## Ta4C3 (space group C2/m)
DFT-r2SCAN results
unscreened free-carrier plasma energy ħω_p: 4.57 eV
lowest bare plasma energy over all polarisations: 3.79 eV
lowest plasmon energy: 23.27 eV
solar absorptance of an opaque sample: 44 %
visible transmittance T_vis at a film thickness of 10 nm: 23 %
hyperbolic window width: 0.00 eV